Task: estimate the DFT (PBEsol) result for AgZnGaS3 in Cm (+2% biaxial strain in the (001) plane, other dimensions held).
Answer: computed minimum direct energy gap 0.623 eV